DFT results

B2PAs [P3m1] (+2.4% biaxial strain in the (0001) plane, other dimensions held) was studied in PET-OMat-S (machine-learned potential), where its total energy per atom referenced to zero strain equals 17.19 meV per atom and its mean in-plane normal stress in the tension-positive convention equals 8.566 GPa.
MnRhP [P-62m] was studied in r²SCAN, where its root-mean-square displacement of manganese along the c axis at 298 K equals 0.074 Å, its rms thermal displacement of Mn atoms normal to the c axis at 298 K equals 0.087 Å, its root-mean-square displacement of rhodium along the c axis at 298 K equals 0.082 Å, its rms thermal displacement of Rh atoms normal to the c axis at 298 K equals 0.066 Å, its root-mean-square displacement of phosphorus along the c axis at 298 K equals 0.074 Å and its rms thermal displacement of P atoms normal to the c axis at 298 K equals 0.069 Å.
Sc6RhO12 [R-3] was studied in r²SCAN, where its elastic stiffness C11 equals 253 GPa, its elastic stiffness C12 equals 146 GPa, its elastic stiffness C13 equals 116 GPa, its elastic stiffness C33 equals 301 GPa, its elastic stiffness C44 equals 89.6 GPa and its elastic stiffness C14 equals -22.3 GPa.
Ti6MnIn2 [P-62m] was studied in r²SCAN (remark: metallic, and in good metals electrons carry most of the heat), where its K/μ equals 1.83, its longitudinal elastic wave velocity (v_l) equals 5.40 km/s, its transverse speed of sound equals 3.04 km/s, its v_m equals 3.38 km/s, its Debye temp. equals 384 K and its glass limit of κ_lat equals 0.93 W/(m·K).
A neutral Ag-on-Cu antisite in AgCu4Sn [F-43m] (24-atom cell, from the pure elements) was studied in MS-PBEl (remark: doubtful: it includes the strain energy of another functional's geometry), where its defect formation enthalpy ΔH_f equals 0.45 eV.
CaNiAl6 [P4/mmm] was studied in r²SCAN, where its formation energy from the elements equals -0.33 eV per atom.
amorphous Hf51Al49 oxynitride with 36% N was studied in r2SCAN+rVV10 (remark: a learned potential made the glass), where its average Born dynamical charge of aluminum equals 2.89 e, its average Born dynamical charge of hafnium equals 4.68 e, its average Born dynamical charge of nitrogen equals -2.86 e and its average Born dynamical charge of oxygen equals -2.38 e.
Within GGA-PBEsol, KYIn2I5Cl [P1] (remark: doubtful: two programs disagree under PBEsol) is found to have a CBM effective mass of 1.63 m0.
A freestanding sheet of WSTe (two layers, parallel, S over Te) was studied in HSE06@PBE, where its calculated smallest valence-to-conduction band gap at the same k-point equals 0.955 eV.
Within HSE, LaNiSb2 [P4/nmm] (+1% biaxial strain in the (110) plane) is found to have an electronic density of states near the Fermi level (within about 0.2 eV) of 0.414 states/eV per atom, a total energy per atom referenced to zero strain of 2.099 meV per atom and a mean in-plane normal stress in the tension-positive convention of 1.325 GPa.
Ba3Au4Ge4 [Immm] was studied in r²SCAN, where its ρ_calc equals 8.78 g/cm³.
Within r²SCAN, Hf2Ta2Ru [I4/mmm] is found to have a bare Drude plasma energy of 5.16 eV, a lowest principal unscreened plasma frequency of 2.79 eV, an energy of the lowest plasmon mode of 20.21 eV, a solar absorptance of an opaque sample of 40 %, a visible light transmission (VLT) through a 10 nm film of 21 % and a hyperbolic window width of 0.00 eV.
Within r²SCAN, Sr8In2Si [Immm] is found to have an EFG tensor eigenvalue V_zz for In of -9.16 ×10²¹ V/m², a modulus of the indium nuclear quadrupole coupling e²Qq/h of 171 MHz and an In NQR frequency ν_NQR (highest line) of 28.2 MHz.
Within r²SCAN, TiNb6Rh2 [C2/m] is found to have an orbital-resolved DOS at E_F for Ti 3d (eV⁻¹ per Ti atom) of 0.74, an orbital-resolved DOS at E_F for Nb 4d (eV⁻¹ per Nb atom) of 0.54 and an orbital-resolved DOS at E_F for Rh 4d (eV⁻¹ per Rh atom) of 0.36.
A K-on-Ag antisite in K2AgSb3O9 [Pn-3] (in the growth that favours it most) was studied in r2SCAN with HSE06 band edges, where its E_f(q = 0, E_F = E_VBM) equals 0.12 eV.
Within rVV10, tetragonal BiOBr [P4/nmm] is found to have a calculated minimum direct band gap of 2.19 eV. Experiment gives BiOBr (P4/nmm) a smallest direct gap of 3.0 eV (293 K, optical absorption).